DFT results

formula; symmetry; functional; result
Pt9GaSn2; P4/mmm; DFT-r2SCAN; "Pt 5d electron count per atom (filled states) 9.0; DOS-weighted average of E − EF over occupied Pt 5d states -3.45 eV; Ga 4s electron count per atom (filled states) 1.3; DOS-weighted average of E − EF over occupied Ga 4s states -6.91 eV; Ga 4p electron count per atom (filled states) 2.1; DOS-weighted average of E − EF over occupied Ga 4p states -5.06 eV"
Mn3Si4; I4/mmm; DFT-r2SCAN; "Mn 3d electron count per atom (filled states) 6.3; DOS-weighted average of E − EF over occupied Mn 3d states -2.00 eV; Si 3p electron count per atom (filled states) 2.8; DOS-weighted average of E − EF over occupied Si 3p states -5.38 eV"
Y₆InAl; No. 123; DFT-r2SCAN; "Al 3p electron count per atom (filled states) 2.5; DOS-weighted average of E − EF over occupied Al 3p states -1.60 eV"
TlP₄N₇; No. 31; DFT-r2SCAN; "N 2p electron count per atom (filled states) 4.3; VBM-referenced center of mass of the occupied N 2p partial DOS -4.18 eV"